Computed values

1. tetragonal intermetallic FeGa (P4/mmm, tetragonal): r²SCAN with spin-orbit coupling in second variation r2SCAN orbital moment on the atom with the largest magnetic moment 0.057 Bohr magnetons